Computed values

La4CuZnRh2O12 (P-1)
functional: r²SCAN+U
minimum Rh–O interatomic distance: 1.96 Å
minimum Cu–O interatomic distance: 1.99 Å
minimum Zn–O interatomic distance: 2.03 Å
minimum La–O interatomic distance: 2.40 Å

Yb(H2SO4)2(HSO4)2 (P-1)
functional: r²SCAN+rVV10
minimum H–O interatomic distance: 1.00 Å
minimum S–O interatomic distance: 1.44 Å
minimum Yb–O interatomic distance: 2.33 Å

Hf2SnN MAX phase (P63/mmc)
functional: r2SCAN
minimum Hf–N interatomic distance: 2.26 Å
minimum Hf–Sn interatomic distance: 3.03 Å

Ir4Zn5Ga (C2/m)
functional: r2SCAN
minimum Ir–Ga interatomic distance: 2.57 Å
minimum Ir–Zn interatomic distance: 2.57 Å
minimum Zn–Ga interatomic distance: 2.61 Å

TiCo6Ge6 (P6/mmm)
functional: r2SCAN
minimum Co–Ge interatomic distance: 2.38 Å
d_NN(Ge–Ge): 2.52 Å
minimum Ti–Ge interatomic distance: 2.56 Å

ZrAg3 (Pmmn)
functional: r2SCAN
d_NN(Ag–Ag): 2.86 Å
minimum Zr–Ag interatomic distance: 2.89 Å

CsKPoO3 (P-3m1)
functional: r2SCAN
minimum Po–O interatomic distance: 1.97 Å
minimum K–O interatomic distance: 2.73 Å
minimum Cs–O interatomic distance: 3.25 Å

LaMnGe2 (P21/m)
functional: r2SCAN
minimum Mn–Ge interatomic distance: 2.49 Å
minimum La–Ge interatomic distance: 3.27 Å

Sr3As4S9 (Pna21)
functional: r2SCAN
minimum As–S interatomic distance: 2.17 Å
minimum Sr–S interatomic distance: 3.01 Å

NaCa2SbCl8 (P2/m)
functional: r²SCAN+rVV10
minimum Sb–Cl interatomic distance: 2.65 Å
minimum Ca–Cl interatomic distance: 2.67 Å
minimum Na–Cl interatomic distance: 2.71 Å

MgPd5Pt6 (Immm)
functional: r2SCAN
minimum Mg–Pd interatomic distance: 2.73 Å
minimum Pd–Pt interatomic distance: 2.75 Å
d_NN(Pd–Pd): 2.76 Å
d_NN(Pt–Pt): 2.76 Å

TaNi8Rh6 (P-1)
functional: r2SCAN
d_NN(Ni–Ni): 2.53 Å
minimum Ni–Rh interatomic distance: 2.55 Å
minimum Ta–Ni interatomic distance: 2.59 Å